Ba2ZnSi2O7 (C2/c), Zn vacancy | r2SCAN with HSE06 band edges | unpaired-electron count n<sub>unp</sub> at a net charge of +2 0.00 | unpaired-electron count n<sub>unp</sub> at a net charge of +1 1 | unpaired-electron count n<sub>unp</sub> at a net charge of 0 0.00 | unpaired-electron count n<sub>unp</sub> at a net charge of -1 1 | unpaired-electron count n<sub>unp</sub> at a net charge of -2 0.00
SbGaO2S (P4mm) | vdW-DF2 | lowest Γ-point phonon frequency excluding acoustic modes (imaginary reported as negative) 45.79 cm^-1
trigonal Si<sub>4</sub>Ge<sub>3</sub>Sn (P3m1) | DFT-PBEsol | lowest Γ-point phonon frequency excluding acoustic modes (imaginary reported as negative) 48.10 cm^-1
rhombohedral Ba<sub>2</sub>MgC<sub>6</sub>O<sub>6</sub>N<sub>6</sub> (R-3), n-type conduction | r2SCAN + spin-orbit coupling | max. power factor/τ (T = 300 K) 12 ×10¹⁰ W/(m K² s) | max. power factor/τ (T = 600 K) 17 ×10¹⁰ W/(m K² s) | max. power factor/τ (T = 900 K) 18 ×10¹⁰ W/(m K² s)
cubic ScWF<sub>6</sub> (Fm-3m) | vdW-DF-cx | lowest Γ-point phonon frequency excluding acoustic modes (imaginary reported as negative) 22.38 cm^-1
tetragonal Li<sub>2</sub>CaOTe (P4/mmm) | MS-PBEl | E<sub>form</sub> -1.71 eV per atom
ZrRuIn5 (P4/mmm) | DFT-r2SCAN | bulk modulus K 96 GPa
trigonal SrCa<sub>2</sub>S<sub>3</sub> (P-3m1), at T = 300 K | DFT-r2SCAN | cutoff frequency for 50% of the phonon heat transport in 100 nm grains 114 cm^-1 | cutoff frequency for 90% of the phonon heat transport in 100 nm grains 212 cm^-1